Simulation summary

Mg₂RhGa₆ (No. 164) was studied in DFT (r2SCAN), where its ε_2 at 3 eV excluding the intraband (Drude) term equals 19 and its ε_2 at 5 eV excluding the intraband (Drude) term equals 6.4.